Calculated properties

YCrF5 (P2_1/c)
functional: r2SCAN+U
average on-site plus induced spin moment μ_s per Cr: 4 μ_B

Ti2VPt (P4/mmm)
functional: r2SCAN
remark: With all its spins parallel, the crystal lies 43 meV per spin above this order in r2SCAN, which is far more than in the model. So its spins don't follow the model, and none of these values can be relied on
average on-site plus induced spin moment μ_s per V: 1.14 μ_B

LaFe2C2 (Fddd)
functional: r2SCAN
remark: The state that began with all its spins parallel has lost its moments, and lies 2.3 meV per spin above this order in r2SCAN, which is far less than parallel spins do in the model. So its spins don't follow the model, and none of these values can be relied on
average on-site plus induced spin moment μ_s per Fe: 0.90 μ_B

CaLa2CoO6 (P21/c)
functional: r2SCAN+U
average on-site plus induced spin moment μ_s per Co: 1 μ_B

ZnFeSiO4 (Cmcm)
functional: r2SCAN+U
average on-site plus induced spin moment μ_s per Fe: 4 μ_B

MnGa2Br6 (C2/c)
functional: r2SCAN+U+rVV10
average on-site plus induced spin moment μ_s per Mn: 5 μ_B

TiBr2 (P6_3mc)
functional: r2SCAN+U+rVV10
average on-site plus induced spin moment μ_s per Ti: 2 μ_B

Sr2Co2Ge2N (C2/m)
functional: r2SCAN
remark: The state that began with all its spins parallel has moments of quite other sizes, and lies 11 meV per spin above this order in r2SCAN, which is far less than in the model. So its spins don't follow the model, and none of these values can be relied on
average on-site plus induced spin moment μ_s per Co: 1.38 μ_B

CaMnO3 (Pnma)
functional: r2SCAN+U
average on-site plus induced spin moment μ_s per Mn: 3 μ_B

LiFeSi2O6 pyroxene (C2/c)
functional: r2SCAN+U
average on-site plus induced spin moment μ_s per Fe: 5 μ_B

Li4CrNbTe2O12 (P1)
functional: r2SCAN
average on-site plus induced spin moment μ_s per Cr: 3 μ_B

CrHfVO6 (P4_2nm)
functional: r2SCAN+U
average on-site plus induced spin moment μ_s per Cr: 3 μ_B